First-principles data

Task: estimate the r²SCAN+rVV10 result for Ca₂Rh₃Bi₅ in Cmc2₁.
Answer: E_form -0.46 eV per atom

Q: What does r²SCAN with HSE06 band edges give for an In-on-Cu antisite defect (In(Cu)) in Cu₂InGaO₄ in P3̄m1 (remark: further charges may be stable)?
A: The number of unpaired electrons per defect of charge +2 is 0.00, the number of unpaired electrons per defect of charge +1 is 1 and the number of unpaired electrons per defect of charge 0 is 0.00.

Task: estimate the r²SCAN result for NdNiGe₂ in Cmcm.
Answer: plasma frequency 4.35 eV, Fermi velocity vF (rms) 5.63 ×10⁵ m/s, resistivity–mean free path product (ρλ) 15.9 ×10⁻¹⁶ Ω m², minimum plasma frequency 3.38 eV, largest principal value of ωp 4.78 eV and figure of merit ρλ along the optimal transport axis 13.5 ×10⁻¹⁶ Ω m²

Task: estimate the r²SCAN+SOC result for YCuSe₂ in P3m1.
Answer: SO split-off energy 0.19 eV, energy separation of the spin-split valence bands 0.00 meV, k-linear spin-splitting coefficient of the valence band 0.08 eV Å and spin splitting of the conduction band 0.00 meV